First-principles data

| compound | space group | method | result |
|---|---|---|---|
| Ga4NP2As | Pmm2 | r2SCAN+rVV10+SOC | unit cell volume 144.7 Å³; number of formula units Z 1; volume per atom 18.09 Å³ |
| LiInGe2O6 | Pbca | DFT (r2SCAN) | unit cell volume (80 atoms) 966.4 Å³ |
| Ag3Al5 | P-6m2, #187 | DFT (r2SCAN) | unit cell volume 131.0 Å³; number of formula units Z 1; volume per atom 16.38 Å³ |
| SnSi3CGe3 | R3m, #160 | PET-OMat-S (machine-learned potential) | unit cell volume (hexagonal axes, 24 atoms) 481.7 Å³ |
| CaYAlO4 | I4mm, #107 | DFT (r2SCAN) | unit cell volume (Z = 2) 156.2 Å³ |
| Na3GdCl6 | R-3, #148 | DFT (r2SCAN) | unit cell volume (hexagonal axes, Z = 3) 807.6 Å³ |
| SnNb2O5 | P-1, #2 | r2SCAN+rVV10 | unit cell volume 1123 Å³; number of atoms in the cell 80 |
| MnAu5Sb | P4/mmm, #123 | DFT (LDA) | unit cell volume 128.4 Å³; number of formula units Z 1 |
| Ni6IrCo | P4/mmm, #123 | DFT (r2SCAN) | unit cell volume (8 atoms) 89.73 Å³; volume per atom 11.22 Å³ |
| Sc4PN3 | Pm-3m | DFT-PBEsol | unit cell volume (8 atoms) 104.1 Å³ |
| Ge3SbGaTe6 | R3m, #160 | vdW-DF3-opt1 | unit cell volume (hexagonal axes, Z = 3) 916.6 Å³ |
| Ba2AsSe3Br | Pnma, #62 | r2SCAN+rVV10 | unit cell volume 870.2 Å³; number of formula units Z 4 |
| Sn3ZnSeTe3 | Amm2 | DFT (r2SCAN) | unit cell volume (16 atoms) 496.7 Å³ |
| BaTaP | P4/nmm | r2SCAN+rVV10 | unit cell volume (6 atoms) 170.8 Å³ |
| NpCuS2 | P21/c, #14 | DFT-PBEsol | unit cell volume 280.0 Å³; number of formula units Z 4 |
| KNa2Bi | Pmmn, #59 | PET-MAD-S 1.6 (machine-learned potential) | unit cell volume (8 atoms) 281.7 Å³ |
| CsKAgInCl6 | I-4m2, #119 | PET-MAD-S 1.6 (machine-learned potential) | unit cell volume 570.3 Å³; number of formula units Z 2 |
| monazite PrPO4 | - | DFT (r2SCAN) | unit cell volume (Z = 4) 300.7 Å³ |
| Hf6Al3CN2 | C2/m | r2SCAN+SOC | unit cell volume 381.3 Å³; number of formula units Z 2 |
| NaBiZr2O6 | Fm-3m | MACE-MPA-0 (machine-learned potential) | unit cell volume 576.5 Å³; number of formula units Z 4 |
| RbKTe2 | P-62m, #189 | r2SCAN+rVV10 | unit cell volume 532.3 Å³; number of formula units Z 3 |
| InRhF6 | R-3, #148 | PET-MAD-S 1.6+D3(BJ) (machine-learned potential) | unit cell volume (hexagonal axes) 303.9 Å³; number of atoms in the cell 24 |
| delafossite YCuO2 | R-3m, #166 | DFT-PBE | unit cell volume (hexagonal axes) 187.7 Å³; number of atoms in the cell 12 |
| BaU2S4 | I-42d, #122 | DFT-PBE | unit cell volume 644.8 Å³; number of formula units Z 4; volume per atom 23.03 Å³ |